Formula	Space group	System	Functional	Surface energy σ [J m-2]
BaAu2GaGe	P4/nmm	(100) surface, 4.6 Å film	DFT-r2SCAN	0.68
Ru2ZrAl	Fm-3m	(210) surface	DFT-r2SCAN	2.42
(114)-oriented Mg5Ag9 surface	Cm	-	DFT-r2SCAN	0.92
Mn5B3	I4/mcm	(114) surface	DFT-r2SCAN	2.53